DFT results

Zn2HoTbAs2O2 (P4mm) / r2SCAN shifted to the HSE06 gap (remark: 4f levels left out) / calculated absorption onset energy minus bandgap 0.69 eV / direct absorption edge (α = 10 μm⁻¹) 2.95 eV / direct absorption coefficient at 589 nm 0.11 per μm / ideal PCE at 0.5 μm absorber thickness (direct transitions only) 10.1 %
UZnSr2S5 (Cmc21) / r2SCAN shifted to the HSE06 gap / calculated absorption onset energy minus bandgap 0.08 eV / direct absorption edge (α = 10 μm⁻¹) 2.70 eV
MgCa5Te6 (C2/m) / r2SCAN shifted to the HSE06 gap + spin-orbit coupling / calculated absorption onset energy minus bandgap 0.72 eV / direct absorption edge (α = 10 μm⁻¹) 3.38 eV / direct absorption coefficient at 589 nm 0.00 per μm / ideal PCE at 0.5 μm absorber thickness (direct transitions only) 4.7 %
Cr2Ca3O7 (I4/mmm) / r2SCAN+U shifted to the HSE06 gap / calculated absorption onset energy minus bandgap 0.28 eV / direct absorption edge (α = 10 μm⁻¹) 2.63 eV / direct absorption coefficient at 589 nm 0.00 per μm / ideal PCE at 0.5 μm absorber thickness (direct transitions only) 10.1 %
BiRh2Hf2Sb (Pm) / r2SCAN shifted to the HSE06 gap / calculated absorption onset energy minus bandgap 0.06 eV / direct absorption edge (α = 10 μm⁻¹) 2.02 eV / direct absorption coefficient at 589 nm 11 per μm / ideal PCE at 0.5 μm absorber thickness (direct transitions only) 31.5 %
V3Nb2Cu15S20 (P-42m) / r2SCAN shifted to the HSE06 gap / calculated absorption onset energy minus bandgap 0.51 eV / direct absorption edge (α = 10 μm⁻¹) 2.75 eV / direct absorption coefficient at 589 nm 0.00 per μm / ideal PCE at 0.5 μm absorber thickness (direct transitions only) 9.0 %
Pm5Re2O12 (C2/m) / r2SCAN shifted to the HSE06 gap (remark: 4f levels left out) / calculated absorption onset energy minus bandgap 0.13 eV / direct absorption edge (α = 10 μm⁻¹) 1.31 eV / direct absorption coefficient at 589 nm 4.4 per μm / ideal PCE at 0.5 μm absorber thickness (direct transitions only) 18.9 %
Y2NdLi3Se6 (C2/m) / r2SCAN shifted to the HSE06 gap (remark: 4f levels left out) / calculated absorption onset energy minus bandgap 1.09 eV / direct absorption edge (α = 10 μm⁻¹) 3.46 eV / direct absorption coefficient at 589 nm 0.00 per μm / ideal PCE at 0.5 μm absorber thickness (direct transitions only) 1.4 %
TaTlOBr2Cl2 (C2) / r2SCAN+rVV10 shifted to the HSE06 gap / calculated absorption onset energy minus bandgap 0.47 eV / direct absorption edge (α = 10 μm⁻¹) 3.22 eV / direct absorption coefficient at 589 nm 0.00 per μm / ideal PCE at 0.5 μm absorber thickness (direct transitions only) 5.5 %
MnBeCsS3 (Cmcm) / r2SCAN shifted to the HSE06 gap / calculated absorption onset energy minus bandgap 1.01 eV / direct absorption edge (α = 10 μm⁻¹) 2.24 eV / direct absorption coefficient at 589 nm 0.25 per μm / ideal PCE at 0.5 μm absorber thickness (direct transitions only) 15.5 %
CoMnP2O8 (P1) / r2SCAN+U shifted to the HSE06 gap / calculated absorption onset energy minus bandgap 0.13 eV / direct absorption edge (α = 10 μm⁻¹) 2.62 eV / direct absorption coefficient at 589 nm 0.00 per μm / ideal PCE at 0.5 μm absorber thickness (direct transitions only) 16.2 %
SnCr2Rb2Se6 (C2/m) / r2SCAN+rVV10 shifted to the HSE06 gap / calculated absorption onset energy minus bandgap 0.31 eV / direct absorption edge (α = 10 μm⁻¹) 2.21 eV / direct absorption coefficient at 589 nm 1.1 per μm / ideal PCE at 0.5 μm absorber thickness (direct transitions only) 18.1 %